DFT results

At the PBE level, bismuthinite (Bi2S3) shows a unit cell volume (20 atoms) of 532.8 Å³ and a volume per atom of 26.64 Å³.